- scandium indium gallium nitride (Sc3In3Ga2N8) [Cm], neutral missing N atom (site 5 of 8), 48-atom cell, from the pure elements: DFT (PBEsol) energy of formation 2.3 eV
- LaPt3Al2 intermetallic [Cmcm], neutral antisite La on the Al sublattice, 24-atom cell, from the pure elements: optB88-vdW (remark: doubtful: it includes the strain energy of another functional's geometry) energy of formation 2.3 eV
- C15 ScIr2, neutral missing Ir atom, 24-atom cell, Ir-rich: WC (remark: doubtful: it includes the strain energy of another functional's geometry) energy of formation 2.2 eV
- Nb5MoC3N3 [P3m1], neutral missing N atom (site 1 of 3), 48-atom cell, from the pure elements: r2SCAN meta-GGA energy of formation 2.5 eV